DFT results

Within GGA-PBEsol, HgSe$_{4}$TeZn$_{4}$ (space group No. 44) is found to have a hole mass (harmonic mean over directions) of 0.137 m_e, a shear modulus (Hill average) of 23.95 GPa, a Young's modulus (Hill average) of 63.26 GPa, a Poisson's ratio (Hill average) of 0.320 and a longitudinal speed of sound in a polycrystal of 3.854 km/s.
Within r²SCAN, La6Mg23Ir (space group Fm-3m) is found to have an elastic constant (C11) of 58.1 GPa, an elastic constant (C12) of 29.7 GPa and an elastic constant (C44) of 27.1 GPa.
Ge$_{2}$W (space group No. 139) ((001)-plane biaxial strain: +3.6%) was studied in WC, where its density of states within about 0.2 eV of the Fermi level equals 0.269 states/eV per atom, its mean Fermi velocity equals 4.011 10⁵ m/s, its energy relative to the unstrained cell equals 44.88 meV/atom and its mean in-plane stress, positive in tension equals 12.98 GPa.
CaLa$_{6}$Se$_{8}$ (space group No. 225) was studied in r²SCAN+rVV10, where its mean Bader charge (Ca) equals 1.47 e, its mean Bader charge (La) equals 1.65 e and its mean Bader charge (Se) equals -1.42 e.
Within r²SCAN, β-Mg2P2O7 (space group C2/m) is found to have an electron Frohlich coupling of 2.58, an electron polaron binding of 191 meV, an electron polaron mass of 0.79 m_e, a hole Frohlich coupling of 6.16 and a mean longitudinal polar phonon of 72 meV.
Ba$_{2}$O$_{5}$Te (space group No. 5) was studied in r²SCAN (remark: signs depend on the cell's orientation), where its piezoelectric stress coefficient (e14) equals 0.03 C/m², its piezoelectric stress coefficient (e16) equals 0.27 C/m², its piezoelectric stress coefficient (e21) equals 0.54 C/m², its piezoelectric stress coefficient (e22) equals -0.06 C/m², its piezoelectric stress coefficient (e23) equals 0.46 C/m² and its piezoelectric stress coefficient (e25) equals 0.09 C/m².
AsCTaTi (space group No. 187) was studied in r²SCAN, where its mean Bader basin volume (Ti) equals 8.9 Å³, its mean Bader basin volume (Ta) equals 12.5 Å³, its mean Bader basin volume (C) equals 12.8 Å³ and its mean Bader basin volume (As) equals 20.4 Å³.
Within r²SCAN, AuMg$_{2}$Pd$_{4}$Sb (space group No. 166) is found to have a computed band gap of 0.00 eV.
Within r²SCAN, ZnAl2Se3S (space group P1) (remark: signs depend on the cell's orientation) is found to have a Pockels coefficient (r11) of 0.05 pm/V, a Pockels coefficient (r21) of 0.03 pm/V, a Pockels coefficient (r31) of -0.02 pm/V, a Pockels coefficient (r12) of -0.01 pm/V, a Pockels coefficient (r61) of 0.01 pm/V and a Pockels coefficient (r62) of 0.01 pm/V.
Within r²SCAN+rVV10 shifted to the HSE06 gap, KCaYBr6 (space group P-31c) is found to have an onset of direct absorption at 1 per μm of 5.73 eV, a computed onset above band gap of 0.07 eV, an onset of direct absorption at 10 per μm of 5.82 eV, a direct absorption at 589 nm of 0.00 per μm and an efficiency of an ideal solar cell 0.5 μm thick by direct absorption of 0.0 %.
Ba$_{6}$S$_{2}$SeTe$_{3}$ (space group No. 12) (600 K) was studied in r²SCAN+rVV10, where its median free path (heat carriers) equals 17 nm, its median speed (heat carriers) equals 1.7 km/s and its median lifetime (heat carriers) equals 8.3 ps.
Nb$_{2}$SnTa (space group No. 123) was studied in r²SCAN, where its energy of formation equals -0.13 eV per atom.